{"formula": "rhombohedral FeSc2SrO6", "sg": "R-3, rhombohedral", "xc": "LDA", "remark": "another spin order may be lower", "magnetic moment per formula unit [μB]": 2.0}